Crystal  Space group  Theory  Remark  Result
orthorhombic CrCu5  Cmmm  GGA-PBEsol  doubtful: it relaxed to a cell whose proportions differ from the given one's by over 8%  volume of the unit cell 141.7 Å³; number of formula units Z 2
tetragonal Y4Co4Si3Ge  I4mm  GGA-PBEsol  -  volume of the unit cell 408.0 Å³; number of formula units Z 2; volume per atom 17.00 Å³
AgYPo2  R-3m  PET-MAD-S 1.6 (machine-learned potential)  -  volume of the unit cell (hexagonal axes) 379.1 Å³; number of atoms in the cell 12
orthorhombic MnCoPtNi  Pmmm  GGA-PBE  doubtful  volume of the unit cell 50.99 Å³; number of atoms in the cell 4; volume per atom 12.75 Å³
As2SeS2  Cm  r²SCAN  -  volume of the unit cell (Z = 2) 296.4 Å³
tetragonal Hf2V2SiGe  I4mm  GAM  -  volume of the unit cell 189.5 Å³; number of atoms in the cell 12
hexagonal LaFBr2  P63/mmc  DFT-LDA  -  volume of the unit cell 200.4 Å³; number of formula units Z 2; volume per atom 25.04 Å³
monoclinic CuMnBr6  C2/m  r2SCAN+U+rVV10  -  volume of the unit cell 436.5 Å³; number of formula units Z 2; volume per atom 27.28 Å³